Formula & Symmetry & Method & Result \\
\hline
trigonal IrAlYO6 & P-31c, no. 163 & r2SCAN + SOC & magnetic anisotropy energy density 13.4 MJ/m³ \\
monoclinic FeNaP2O7 & P2_1/c, no. 14 & r2SCAN + SOC & magnetic anisotropy energy density 0.029 MJ/m³; magnetocrystalline energy 0.024 meV per magnetic atom \\
cubic FeNi3Te4 & P-43m, no. 215 & r2SCAN + SOC & magnetic anisotropy energy density 0.11 MJ/m³; magnetocrystalline energy 0.13 meV per magnetic atom \\
monoclinic NiFe2 & C2/m, no. 12 & r2SCAN + SOC & magnetic anisotropy energy density 0.92 MJ/m³; magnetocrystalline energy 0.066 meV per magnetic atom; magnetocrystalline anisotropy field μ₀H_A 1.1 T; hardness parameter κ 0.50; theoretical limit of the magnetic energy product (BH)_max 927 kJ/m³; spin magnetization 2.16 T \\
Tl2ZnMnF6 & Fm-3m & r2SCAN + SOC & magnetic anisotropy energy density -0.036 MJ/m³; magnetocrystalline energy -0.033 meV per magnetic atom \\
Hf2MnFe3 & P63/mmc & r2SCAN + SOC & magnetic anisotropy energy density 1.22 MJ/m³; magnetocrystalline energy 0.17 meV per magnetic atom; magnetocrystalline anisotropy field μ₀H_A 3.2 T; hardness parameter κ 1.30; theoretical limit of the magnetic energy product (BH)_max 181 kJ/m³; spin magnetization 0.95 T \\
rhombohedral CsFeC2O6 & R-3, no. 148 & r2SCAN + SOC & magnetic anisotropy energy density 0.024 MJ/m³; magnetocrystalline energy 0.022 meV per magnetic atom \\
NiRhIr2 & I-4m2 & r2SCAN + SOC & magnetic anisotropy energy density 2.40 MJ/m³; magnetocrystalline energy 0.79 meV per magnetic atom; magnetocrystalline anisotropy field μ₀H_A 24 T; hardness parameter κ 6.83; theoretical limit of the magnetic energy product (BH)_max 13 kJ/m³; spin magnetization 0.25 T \\
rhombohedral Ni8MnZr3 & R3m, no. 160 & r2SCAN + SOC & magnetic anisotropy energy density -0.14 MJ/m³; magnetocrystalline energy -0.14 meV per magnetic atom; spin magnetization 0.37 T \\
Ti4WPd3 & P4/mmm & r2SCAN + SOC & magnetic anisotropy energy density -0.078 MJ/m³; magnetocrystalline energy -0.031 meV per magnetic atom \\
tetragonal CrRaS2 & P4/nmm, no. 129 & r2SCAN + SOC & magnetic anisotropy energy density 0.37 MJ/m³; magnetocrystalline energy 0.23 meV per magnetic atom \\
SrLaNi10 & Pmmm & r2SCAN + SOC & magnetic anisotropy energy density 0.47 MJ/m³; magnetocrystalline energy 0.049 meV per magnetic atom; magnetocrystalline anisotropy field μ₀H_A 4.0 T; hardness parameter κ 2.64; theoretical limit of the magnetic energy product (BH)_max 17 kJ/m³; spin magnetization 0.29 T \\